Simulation summary

According to GGA-PBEsol, Sc5CuSe6S2 (space group R3m) has a unit cell volume (hexagonal axes, Z = 3) of 955.3 Å³.
At the r²SCAN level, Ir3VLa2P4 (space group P-4m2, No. 115) shows a conventional cell volume (10 atoms) of 173.3 Å³.
At the SevenNet-0 (machine-learned potential) level, PbNa2Ge2Te4 (space group C2/m, No. 12) shows a unit cell volume of 544.5 Å³, a number of formula units Z of 2 and a volume per atom of 30.25 Å³.
At the GGA-PBEsol level, RuNb2Ta2 (space group C2/m, No. 12) shows a volume of the conventional unit cell of 165.6 Å³ and a number of atoms in the cell of 10.
At the OFR2 level, Ti3ReNi2 (space group P4/mmm) shows a unit cell volume of 82.76 Å³ and a number of atoms in the cell of 6.
According to r²SCAN, RhCeSi3 (space group I4mm, No. 107) has a conventional cell volume of 174.9 Å³, a number of formula units Z of 2 and a volume per atom of 17.49 Å³.
According to r²SCAN, zinc blende CdS (space group F-43m, No. 216) has a volume of the unit cell of 203.7 Å³, a number of formula units Z of 4 and a volume per atom of 25.46 Å³.
At the r2SCAN+U level, OsNi15Sr16O48 (space group Cm, No. 8) shows a volume of the unit cell (160 atoms) of 1952 Å³ and a volume per atom of 12.20 Å³.
According to r²SCAN, Al6Tl4TiHf (space group I-42m, No. 121) has a cell volume V of 496.6 Å³ and a number of formula units Z of 2.
According to HSE, SnCdTl2Te4 (space group I-42m, No. 121) has a conventional cell volume of 543.5 Å³ and a number of formula units Z of 2.
At the MS1 level, GaW4Te4Se4 (space group F-43m, No. 216) shows a unit cell volume (52 atoms) of 1206 Å³.
At the LDA level, CsCl-type AgSc shows a cell volume of 37.16 Å³ and a number of formula units Z of 1.
At the r²SCAN level, AgCuMgI4 (space group Aem2, No. 39) shows a unit cell volume (Z = 4) of 982.4 Å³.
According to r²SCAN, In2Mg3Se6 (space group R3, No. 146) has a cell volume (hexagonal axes) of 932.2 Å³, a number of atoms in the cell of 33 and a volume per atom of 28.25 Å³.
According to GGA-PBEsol, zinc blende ScN has a volume of the unit cell (8 atoms) of 113.9 Å³.
At the r2SCAN+rVV10 level, La2Rb6I7Br5 (space group P1, No. 1) shows a unit cell volume of 826.0 Å³, a number of formula units Z of 1 and a volume per atom of 41.30 Å³.
At the GFN1-xTB (tight binding) level, Ge3Si (space group R3m) shows a cell volume V (hexagonal axes) of 284.8 Å³, a number of atoms in the cell of 12 and a volume per atom of 23.73 Å³.
According to r²SCAN, Cu3Al5 (space group P2/m) has a unit cell volume of 111.9 Å³ and a number of atoms in the cell of 8.
At the vdW-DF-cx level, monoclinic Y2O3 (space group C2/m) shows a conventional cell volume (Z = 6) of 409.4 Å³.
According to GGA-PBEsol, Co2Sc3 (space group C2/m, No. 12) has a cell volume of 343.6 Å³ and a number of formula units Z of 4.
At the GGA-PBEsol level, BiY2O2 (space group I4/mmm, No. 139) shows a unit-cell volume of 196.3 Å³ and a number of atoms in the cell of 10.
According to MACE-MPA-0 (machine-learned potential), KAcCl4 (space group Fd-3m) has a unit-cell volume (96 atoms) of 3127 Å³ and a volume per atom of 32.58 Å³.
At the GGA-PBEsol level, orthorhombic CaCl2 (space group Pnnm, No. 58) (remark: doubtful: the cell may not be fully relaxed) shows a cell volume V of 165.8 Å³ and a number of atoms in the cell of 6.
According to r²SCAN, RhYLa2O6 (space group P21/m, No. 11) has a cell volume V of 277.0 Å³ and a number of atoms in the cell of 20.